Computed values

Formula  Space group  System  Method  Remark  Result  experiment
Cu2S3Ti  C2/m, monoclinic  -  r²SCAN + spin-orbit coupling  The undoped crystal's own electrons and holes change the coefficient by 10 μV/K or more up to 10¹⁹ per cm³ at 600 K and up to 10²⁰ at 900 K, and the second set's often at heavier doping and lower temperature too. Those values hang on the gap, and on giving electrons and holes the same relaxation time. r2SCAN usually makes a gap too narrow  S_undoped(900 K) with DOS scattering -104 μV/K  -
Ba3O8  P-1, triclinic  -  r²SCAN  -  enthalpy of formation -1.67 eV/atom  -
AgAuSn  R-3m, rhombohedral  -  r²SCAN  -  g(EF) 0.28 per eV per atom  -
IrRbTe2  P-3m1, trigonal  -  PET-OMAD-S (machine-learned potential)  -  minimum optical phonon frequency ω_min at the Γ point (imaginary modes negative) 62.39 1/cm; orientation-averaged phonon thermal conductivity at room temperature 4.668 W m⁻¹ K⁻¹; basal-plane (⊥ c) lattice thermal conductivity at room temperature 6.290 W m⁻¹ K⁻¹; κph ∥ c at room temperature 1.423 W m⁻¹ K⁻¹; average lattice thermal conductivity of the isotopically pure crystal at room temperature 4.728 W m⁻¹ K⁻¹  -
Ag3LiNi2O6  C2/m, monoclinic  temperature: 600, bands: hse06, carriers: electrons, doping: 19  AMSET without the carriers' screening of phonons (r²SCAN's bands fitted to HSE06's, with spin-orbit coupling)  -  μn at 600 K from AMSET 80 cm² V⁻¹ s⁻¹; AMSET-calculated n-type mobility at 600 K along the axis with the second-highest mobility 91 cm² V⁻¹ s⁻¹; relative contribution of polar optical phonons to electron scattering in the pure crystal at 600 K 95 %; intrinsic electron–polar-phonon scattering rate at 600 K 34.7 per ps; μe (n = 10¹⁹ cm⁻³, 600 K, AMSET) 59 cm² V⁻¹ s⁻¹; AMSET n-type conductivity at 600 K for n = 10¹⁹ cm⁻³ 94 S/cm  -
YI3  -  sheet  HSE06  -  IP 6.38 eV  -
Pd9Rh3Ta4  P-6m2, hexagonal  -  r²SCAN  -  imaginary part of the dielectric constant due to interband transitions at 3 eV 31; imaginary part of the dielectric constant due to interband transitions at 5 eV 10  -
Ag2Ta3  -  (110) thin film, ~7 Å thick  PBEsol  -  a-axis length 4.727 Å; lattice parameter b 15.37 Å; average nearest-neighbour interatomic distance 2.745 Å; separation of the outermost nuclei along the surface normal 4.797 Å  -
VTe3  Cmcm  -  r²SCAN+DMFT at 600 K with a fixed double counting  -  magnetic-ion PDOS normalized to the total DOS at the poorer DMFT gap edge (0 when the gap is absent or determined by a wide band) 0.00 %  -
Fe3Y  R-3m, rhombohedral  -  revPBE  -  a-axis length 5.163 Å; lattice parameter c 24.510 Å  a = 5.133, c = 24.6 Å (PuNi3 type)
NbSi2 on InGaP2(110)  -  -  r²SCAN  -  specific interface energy γi 1.29 J m-2  -
AgAuSn2  P4/mmm  -  PBEsol  -  C33 105.8 GPa; C44 6.48 GPa; Poisson's ratio from the Hill-averaged bulk and shear moduli 0.472; longitudinal acoustic velocity (polycrystalline average) 2.876 km/s; aggregate shear-wave velocity VS 0.658 km/s; Debye temperature from elastic constants 81.10 K  -
TaTe2 (20-1) (C2/m)/Cu2ZnSiS4 (010) (Pmn2_1)  -  -  r²SCAN+rVV10  -  smallest cross-interface atomic separation 2.65 Å; interface dipole -0.19 eV  -
Cl3Hg2KO3S  Cmc2_1, orthorhombic  -  r²SCAN  signs depend on the cell's orientation  second harmonic generation (SHG) coefficient d33 -3.51 pm/V; second harmonic generation (SHG) coefficient d31 1.85 pm/V; second harmonic generation (SHG) coefficient d32 0.83 pm/V  -
Fr2GaLi3O4  Ibam, orthorhombic  -  r²SCAN shifted to the HSE06 gap  -  static index of refraction (electronic only) 1.83; clamped-ion dielectric permittivity ε(∞) 3.34; optical constant n at 589 nm 1.86; birefringence Δn at long wavelengths 0.010; birefringence Δn at 589 nm 0.016; Abbe number Vd 38  -
Ru2Ta3W  Imma, orthorhombic  -  r²SCAN  -  average atomic basin volume of tantalum from Bader analysis 13.7 Å³; average atomic basin volume of tungsten from Bader analysis 18.2 Å³; average atomic basin volume of ruthenium from Bader analysis 18.4 Å³  -
Pd2PuSi2  I4/mmm, tetragonal  -  LDA+SOC  -  theoretical bandgap 0.00 eV  -
CuIrTe4  C2/m, monoclinic  -  r²SCAN+rVV10  -  principal EFG component Vzz at the Cu site -3.75 ×10²¹ V/m²; Cu-site field-gradient asymmetry parameter 0.07; magnitude of the Cu quadrupole coupling constant 20.0 MHz; highest zero-field quadrupole resonance frequency of the Cu nuclei 9.99 MHz  -
MoN6Sc5  C2/m, monoclinic  (010) slab, 14.0 Å thick film  HSE06  -  work function Φ 2.37 eV  -
Ag3VO4  I-42m  -  r²SCAN + spin-orbit coupling  The undoped crystal's own electrons and holes change the coefficient by 10 μV/K or more up to 10¹⁸ per cm³ at 600 K and up to 10¹⁹ at 900 K, and the second set's often at heavier doping and lower temperature too. Those values, of which some even have their sign reversed, hang on the gap, and on giving electrons and holes the same relaxation time. r2SCAN usually makes a gap too narrow. HSE06 gives these bands a gap of 1.98 eV  intrinsic electrical conductivity in the a direction divided by the relaxation time at 600 K 0.0030 ×10¹⁸ per Ω m s; intrinsic electrical conductivity in the a direction divided by the relaxation time at 900 K 0.081 ×10¹⁸ per Ω m s; undoped conductivity σ along lattice vector c divided by scattering time τ at 600 K 0.0026 ×10¹⁸ per Ω m s; undoped conductivity σ along lattice vector c divided by scattering time τ at 900 K 0.071 ×10¹⁸ per Ω m s  -
Ag2La2O2SeTe  P4mm, tetragonal  tellurium vacancy (V_Te)  DD-RSH-CAM  -  (2+/+) level relative to the valence band maximum 0.81 eV; (2+/+) level's depth below the conduction band minimum 1.55 eV; (+/0) level relative to the valence band maximum 0.82 eV; (+/0) level's depth below the conduction band minimum 1.55 eV  -
MgAs2O4  P42/mbc  -  r²SCAN  -  average atomic basin volume of magnesium from Bader analysis 4.4 Å³; average atomic basin volume of arsenic from Bader analysis 18.7 Å³; average atomic basin volume of oxygen from Bader analysis 14.0 Å³  -
Se2Te  C2, monoclinic  -  r²SCAN+rVV10 and r²SCAN  -  Raman shift of the strongest line 195 1/cm; % of total integrated Raman intensity in the dominant peak 66; absolute Raman efficiency of the dominant peak 360000 ×10⁻⁹ per cm per sr; Raman scattering efficiency integrated over the whole spectrum 550000 ×10⁻⁹ per cm per sr; directionally averaged high-frequency permittivity 15.87  -
ordered Sr0.5Ca0.5F2  R-3m, rhombohedral  strontium vacancy (V_Sr)  r²SCAN with HSE06 band edges  further charges may be stable  unpaired electron number in the q = +1 state 1; unpaired electron number in the q = 0 state 0.00; unpaired electron number in the q = -1 state 1; unpaired electron number in the q = -2 state 0.00  -